DFT results

| formula | symmetry | functional | remark | magnetic moment per formula unit [μB] |
|---|---|---|---|---|
| Co2Fe2Ni | I4mm | DFT (LDA) | another spin order may be lower | 8.43 |